Calculations on N₃VZn₂ in Cmc2₁ with r2SCAN yield an average volume per atom of 11 A^3/atom.
With r2SCAN, we obtain for GaSc₆Zn₅ in Cmmm a partial DOS of Sc 3d states at EF per eV and Sc atom of 1.21, a partial DOS of Zn 3d states at EF per eV and Zn atom of 0.022, a partial DOS of Ga 4s states at EF per eV and Ga atom of 0.012 and a partial DOS of Ga 4p states at EF per eV and Ga atom of 0.22.
With AM05, we obtain for InGa5P6 in P31m a calculated energy gap of 1.2 eV.
Calculations on ThS in Fm-3m with r²SCAN+rVV10 yield a cell parameter a of 5.705 Å. In the lab, ThS (Fm-3m) shows a = 5.68 Å (rock-salt).